Simulation summary

F3TlYb (space group Pm-3m) by DFT-r2SCAN -> photon energy at which the absorption coefficient reaches 10 μm⁻¹ 5.057 eV, 589 nm reflectivity 7.794 %, 589 nm refractive index 1.775, k (589 nm) 0.000, 193 nm refractive index 2.164, k (193 nm) 0.885
Ge3Mg2O6Zn (space group Pm), cell parameters taken from Mg2Sn3ZnO6 by DFT-HSE06 -> photon energy at which the absorption coefficient reaches 10 μm⁻¹ 3.309 eV, 589 nm reflectivity 15.12 %, 589 nm refractive index 2.272, k (589 nm) 0.003, 193 nm refractive index 1.997, k (193 nm) 0.963
Y2ZnSnO6 (space group C2/m), at 2.5 GPa by DFT-PBEsol -> photon energy at which the absorption coefficient reaches 10 μm⁻¹ 4.393 eV, 589 nm reflectivity 14.57 %, 589 nm refractive index 2.234, k (589 nm) 0.000, 193 nm refractive index 2.734, k (193 nm) 1.070
ordered Al0.5Ga0.5Te0.25Se0.25S0.5 (space group Cm) by HSE06+D3(BJ) -> photon energy at which the absorption coefficient reaches 10 μm⁻¹ 3.336 eV, 589 nm reflectivity 22.22 %, 589 nm refractive index 2.784, k (589 nm) 0.004, 193 nm refractive index 2.356, k (193 nm) 2.293
Cs2F2I4Ti (space group C2/m), cell parameters taken from Cs2TiF2Br4 by HSEsol -> photon energy at which the absorption coefficient reaches 10 μm⁻¹ 1.697 eV, 589 nm reflectivity 15.54 %, 589 nm refractive index 2.162, k (589 nm) 0.491, 193 nm refractive index 2.125, k (193 nm) 0.292
anatase titanium(IV) oxide (space group I41/amd), uniaxially strained by -0.5% along [100] by LAK -> photon energy at which the absorption coefficient reaches 10 μm⁻¹ 3.350 eV, 589 nm reflectivity 19.70 %, 589 nm refractive index 2.596, k (589 nm) 0.000, 193 nm refractive index 1.956, k (193 nm) 1.000 [lab value: unstrained TiO2 (anatase, I41/amd): refractive index = 2.45]
Ga2SSeTe (space group Cc), shear strain of +4.5% between the [010] and [001] directions by DFT-r2SCAN -> photon energy at which the absorption coefficient reaches 10 μm⁻¹ 2.824 eV, 589 nm reflectivity 23.78 %, 589 nm refractive index 2.904, k (589 nm) 0.001, 193 nm refractive index 1.979, k (193 nm) 1.975
Cu2LuO2ScSe2 (space group P4mm), uniaxially strained by -3% along [110] by DFT-HSE06 -> photon energy at which the absorption coefficient reaches 10 μm⁻¹ 2.975 eV, 589 nm reflectivity 24.40 %, 589 nm refractive index 2.953, k (589 nm) 0.000, 193 nm refractive index 2.958, k (193 nm) 1.424
Cl6InNaRb2 (space group Fm-3m) by DFT-r2SCAN -> photon energy at which the absorption coefficient reaches 10 μm⁻¹ 5.078 eV, 589 nm reflectivity 7.059 %, 589 nm refractive index 1.724, k (589 nm) 0.000, 193 nm refractive index 2.124, k (193 nm) 0.024
Pb2MgSn3S6 (space group C2/m) by DFT-PBEsol -> photon energy at which the absorption coefficient reaches 10 μm⁻¹ 1.364 eV, 589 nm reflectivity 50.38 %, 589 nm refractive index 5.059, k (589 nm) 2.018, 193 nm refractive index 1.232, k (193 nm) 1.735
AgSbS2 (silver antimony disulfide) (space group Pnma) by HSE06+D3 -> photon energy at which the absorption coefficient reaches 10 μm⁻¹ 2.571 eV, 589 nm reflectivity 29.11 %, 589 nm refractive index 3.344, k (589 nm) 0.003, 193 nm refractive index 1.957, k (193 nm) 1.671
LaMoN3 (space group Ama2) by evGW0@r²SCAN -> photon energy at which the absorption coefficient reaches 10 μm⁻¹ 2.951 eV, 589 nm reflectivity 25.12 %, 589 nm refractive index 3.009, k (589 nm) 0.042, 193 nm refractive index 2.469, k (193 nm) 1.665
ClH3K2Pd (space group Amm2) by SCAN -> photon energy at which the absorption coefficient reaches 10 μm⁻¹ 2.825 eV, 589 nm reflectivity 11.48 %, 589 nm refractive index 2.025, k (589 nm) 0.000, 193 nm refractive index 1.443, k (193 nm) 0.758
ordered ZnSn0.5Si0.25Ge0.25N2 (space group Pm) by PBE0 -> photon energy at which the absorption coefficient reaches 10 μm⁻¹ 4.100 eV, 589 nm reflectivity 15.09 %, 589 nm refractive index 2.270, k (589 nm) 0.000, 193 nm refractive index 2.608, k (193 nm) 0.590
ClLuSe (space group F-43m) by AM05 -> photon energy at which the absorption coefficient reaches 10 μm⁻¹ 3.120 eV, 589 nm reflectivity 22.37 %, 589 nm refractive index 2.795, k (589 nm) 0.002, 193 nm refractive index 1.844, k (193 nm) 1.801
ε-bismuth trioxide, +2% strain along [100], no Poisson relaxation by DFT-HSE06 -> photon energy at which the absorption coefficient reaches 10 μm⁻¹ 4.123 eV, 589 nm reflectivity 15.55 %, 589 nm refractive index 2.302, k (589 nm) 0.000, 193 nm refractive index 2.440, k (193 nm) 1.540 [lab value: unstrained Bi2O3 (monoclinic, P21/c): refractive index = 2.45 (at 589 nm, only one index listed)]
Ca3PSb (space group Pmmn) by DFT-PBEsol -> photon energy at which the absorption coefficient reaches 10 μm⁻¹ 1.590 eV, 589 nm reflectivity 40.48 %, 589 nm refractive index 4.059, k (589 nm) 1.298, 193 nm refractive index 1.171, k (193 nm) 1.823
AgBa2F2LiTe2 (space group P-4m2), shear strain of +6.75% between the [001] and [100] directions by mBEEF -> photon energy at which the absorption coefficient reaches 10 μm⁻¹ 3.177 eV, 589 nm reflectivity 18.49 %, 589 nm refractive index 2.509, k (589 nm) 0.000, 193 nm refractive index 1.375, k (193 nm) 1.545
F4O2Rb2Te (space group I4/m), -2.25% strain along [100], no Poisson relaxation by evGW@r²SCAN -> photon energy at which the absorption coefficient reaches 10 μm⁻¹ 9.432 eV, 589 nm reflectivity 2.967 %, 589 nm refractive index 1.416, k (589 nm) 0.000, 193 nm refractive index 1.476, k (193 nm) 0.000
BBrH5N (space group Cmc21) by HSE06+D3 -> photon energy at which the absorption coefficient reaches 10 μm⁻¹ 7.168 eV, 589 nm reflectivity 5.915 %, 589 nm refractive index 1.643, k (589 nm) 0.000, 193 nm refractive index 1.939, k (193 nm) 0.000
Bi2O6Te (space group Cmce) by TASK -> photon energy at which the absorption coefficient reaches 10 μm⁻¹ 3.538 eV, 589 nm reflectivity 14.92 %, 589 nm refractive index 2.259, k (589 nm) 0.000, 193 nm refractive index 2.651, k (193 nm) 0.981
Cl6Rb2Re (space group Fm-3m) by DFT-PBEsol -> photon energy at which the absorption coefficient reaches 10 μm⁻¹ 2.857 eV, 589 nm reflectivity 13.74 %, 589 nm refractive index 2.178, k (589 nm) 0.000, 193 nm refractive index 2.044, k (193 nm) 0.566
Rb2LaYO4 (space group P2/m), on the lattice of K2LaYO4 by DFT-HSE06 -> photon energy at which the absorption coefficient reaches 10 μm⁻¹ 5.889 eV, 589 nm reflectivity 8.911 %, 589 nm refractive index 1.851, k (589 nm) 0.000, 193 nm refractive index 2.234, k (193 nm) 0.285
CGeO4 (space group I-4) by QSGW -> photon energy at which the absorption coefficient reaches 10 μm⁻¹ 10.15 eV, 589 nm reflectivity 5.044 %, 589 nm refractive index 1.579, k (589 nm) 0.000, 193 nm refractive index 1.671, k (193 nm) 0.000